{"formula": "amorphous 71ZnO–29MgO (mol%)", "xc": "r²SCAN", "remark": "a learned potential made the glass", "zero-frequency dielectric constant": 11.589}